R-12 (CCl2F2) (Fdd2), at 3 GPa; HSE06+D3(BJ); frequency of the lowest Γ-point optical mode (negative values denote imaginary frequencies): 23.40 cm^-1
AgAsCO (P21/m); rVV10; frequency of the lowest Γ-point optical mode (negative values denote imaginary frequencies): 30.43 cm^-1